r²SCAN run on rock-salt yttrium monosulphide (1 0 0) finished: adsorption energy of whole H2 in r2SCAN = -0.12 eV